First-principles data

Compound	Symmetry	Theory	Result
Sc3Ga2Al3P8	Cmm2	PET-OMAD-S (machine-learned potential)	conventional cell volume (32 atoms) 710.5 Å³
Nb₆Cu₅Rh	C2/m, no. 12	PBEsol	conventional cell volume (Z = 2) 351.0 Å³
Bi₄Al₃GaO₁₂	P1̄, no. 2	B3LYP	conventional cell volume (20 atoms) 226.4 Å³; volume per atom 11.32 Å³
CGe₁₃Si₂	P3m1, no. 156	GFN1-xTB (tight binding)	conventional cell volume 361.2 Å³; number of atoms in the cell 16
WNbAl₁₀	P312, no. 149	r2SCAN	conventional cell volume 186.5 Å³; number of formula units Z 1
ordered InSb₀.₂₅As₀.₇₅	P4̄3m, no. 215	r2SCAN+D3(BJ)-ATM	conventional cell volume 238.1 Å³; number of atoms in the cell 8
FePbTeO₆	P312, no. 149	r2SCAN	conventional cell volume 120.8 Å³; number of formula units Z 1
ScB2N3	Cmcm	r2SCAN+rVV10	conventional cell volume (24 atoms) 220.5 Å³; volume per atom 9.187 Å³
KVCl₃	P6₃/mmc, no. 194	r2SCAN+U+rVV10	conventional cell volume 243.4 Å³; number of formula units Z 2
Sc₅Al₃N₈	Cmm2, no. 35	PET-MAD-S 1.6+D3(BJ) (machine-learned potential)	conventional cell volume 322.4 Å³; number of formula units Z 2
Co₃Si	Fm3̄m, no. 225	r2SCAN	conventional cell volume 170.2 Å³; number of atoms in the cell 16
MoVS3Se	Pm	r2SCAN+rVV10	conventional cell volume 108.6 Å³; number of formula units Z 1; volume per atom 18.11 Å³
NiAs-type rhodium monotelluride	-	RPBE	conventional cell volume 83.21 Å³; number of atoms in the cell 4
anatase TiO2	I41/amd	PBE	conventional cell volume 140.4 Å³; number of atoms in the cell 12; volume per atom 11.70 Å³
HfSnSe₄	C2/m, no. 12	r2SCAN+rVV10	conventional cell volume (Z = 2) 312.2 Å³
FeSb(PO4)2	P21/m	r2SCAN+U+rVV10	conventional cell volume (Z = 2) 299.3 Å³
InSc₅N₆	P6̄m2, no. 187	PBEsol	conventional cell volume (12 atoms) 161.2 Å³
ThCu₂P₂	P3̄m1, no. 164	r2SCAN	conventional cell volume (Z = 1) 90.30 Å³
Cs₃CrTe₃	P6₃/mcm, no. 193	r2SCAN	conventional cell volume (Z = 2) 657.7 Å³
Ta₄Mo	R3̄m, no. 166	PBEsol	conventional cell volume (hexagonal axes, Z = 3) 256.5 Å³; volume per atom 17.10 Å³
Hf₂MoN₃	Immm, no. 71	LDA	conventional cell volume (12 atoms) 128.4 Å³
CdI2-type palladium ditelluride	-	BEEF-vdW	conventional cell volume (3 atoms) 78.30 Å³; volume per atom 26.10 Å³
SrPbTi2O6	Pmm2	PBEsol	conventional cell volume (10 atoms) 121.3 Å³
Y2RuPt	P4/mmm	r2SCAN	conventional cell volume (Z = 1) 81.00 Å³; volume per atom 20.25 Å³